DFT results

triclinic LiFe$_3$O$_4$ (space group P$\bar{1}$, triclinic), Fe-57 Mossbauer data / r2SCAN / mean isomer shift against α-iron 0.84 mm/s